formula & symmetry & functional & result \\
\hline
Ca2H3Br & P-3m1 & HSE & cell volume V (6 atoms) 90.71 Å³ \\
Al3Cu3NbTa & P4mm & r²SCAN & unit cell volume (8 atoms) 117.1 Å³ \\
half-Heusler CoZrSb & F-43m & r²SCAN & cell volume V 223.1 Å³; number of atoms in the cell 12; volume per atom 18.59 Å³ \\
ordered AlAs0.5P0.5 & P-4m2 & r²SCAN & unit-cell volume 86.72 Å³; number of atoms in the cell 4 \\